We ran r2SCAN+rVV10 on AgPbMgCl5 (C2/c, no. 15) and found that its electric field gradient (EFG) V_zz at silver nuclei is 6.94 ×10²¹ V/m², its asymmetry parameter of the electric field gradient at Ag is 0.24, its electric field gradient (EFG) V_zz at lead nuclei is 21.0 ×10²¹ V/m², its asymmetry parameter of the electric field gradient at Pb is 0.31, its electric field gradient (EFG) V_zz at magnesium nuclei is 1.66 ×10²¹ V/m² and its asymmetry parameter of the electric field gradient at Mg is 0.90.
When CaRuSn4 (I4/mcm) is calculated with r²SCAN, the electric field gradient (EFG) V_zz at calcium nuclei is -3.46 ×10²¹ V/m², the asymmetry parameter of the electric field gradient at Ca is 0.00, the magnitude of e²qQ/h at the Ca site is 3.41 MHz, the highest-frequency Ca NQR line is 0.732 MHz, the electric field gradient (EFG) V_zz at tin nuclei is -11.1 ×10²¹ V/m² and the asymmetry parameter of the electric field gradient at Sn is 0.92.